DFT results

Crystal, Symmetry, Theory, Remark, E_form [eV per atom]
ordered Mg0.8Zn0.2S, R3m, TM, doubtful: it includes the strain energy of another functional's geometry, -1.33
KCr3MnH12, P1, r²SCAN, -, -0.06